Simulation summary

Within LDA, W3Ge2Si4 [C222, No. 21] (remark: doubtful: it includes the strain energy of another functional's geometry) is found to have a formation enthalpy of -0.20 eV/atom.
Ti2Co [Fd-3m, No. 227] was studied in r2SCAN, where its ρ equals 5.86 g/cm3, its decomposition energy (negative if stable) equals 65 meV per atom, its cohesive energy Ec equals 4.91 eV/atom and its total density of states (TDOS) at EF equals 0.93 per eV per atom.
A vacant O site in LiNbO3-type ZnTiO3 was studied in r2SCAN with HSE06 band edges, where its zero-phonon transition energy for hole capture by the q = 0 defect equals 3.12 eV, its reorganization energy for hole capture by the q = 0 defect equals 1.21 eV, its average phonon energy for hole capture in charge state 0 equals 43 meV, its S (Huang–Rhys, lower bound) for h⁺ capture at q = 0 equals 28.2, its classical activation energy for non-radiative capture of a hole by the defect with charge 0 equals 0.75 eV and its peak photon energy emitted if hole capture by the 0 charge state is radiative equals 1.91 eV.
melt-quenched amorphous 58.8SiO2–17.6K2O–23.5ZnO (mol%) was studied in r2SCAN+rVV10 (remark: a learned potential made the glass; the cells have voids; this method failed its lab check; its conductivities tend to be low), where its AF thermal conductivity at 600 K equals 0.612 W/m-K.
BaTe [Pm-3m, No. 221] was studied in r2SCAN with spin–orbit coupling, where its SOC-corrected r2SCAN band gap equals 1.12 eV.
Within r2SCAN, Zr3CuS [Cmcm] is found to have a colour parameter L* of 77, an a* of 0.00, a yellowness (b*) of 6 and a metric chroma C*ab of 6.
Within a learned potential, harmonic, on a structure that the potential relaxed and DFT didn't, PbLa7GaAl7O24 [P1] (element: Pb) is found to have a wavenumber of the lowest-lying q = 0 optical phonon computed with an ML potential (negative for an unstable mode) of 60 cm⁻¹, a highest Γ-point phonon frequency without LO-TO splitting (machine-learning potential) of 787 cm⁻¹, a lowest cell-doubling zone-boundary phonon frequency (MLIP, imaginary modes shown as negative) of 49 cm⁻¹, a most negative phonon frequency (MLIP, 0 if no imaginary modes) of 0 cm⁻¹, a maximum phonon frequency (machine-learning potential) of 795 cm⁻¹ and a mean phonon frequency ⟨ω⟩ (MLIP) of 374 cm⁻¹.
Within r2SCAN+U, BiFe4SbO9 [Pmc21, No. 26] is found to have a compression modulus of 90 GPa.
Within TASK, NaBaP [P-62m, No. 189] is found to have an excess of the minimum direct energy gap over Eg (DFT, TASK functional) of 0.00 eV.
Within r2SCAN, substitutional Ti on the Al site (site 3 of 3) in MoAl5 [P6322, No. 182] (1 of 30 replaced) is found to have a D(E) averaged from about 0.4 eV below to about 0.4 eV above EF of 0.228 states/eV per atom.
Ta3Ni2Si [Fd-3m, No. 227] was studied in r2SCAN, where its median phonon energy weighted by contribution to the resistivity at 77 K equals 12 meV.
AlGaPSb [Pm] was studied in PBEsol+D3(BJ), where its formation enthalpy equals -0.18 eV/atom.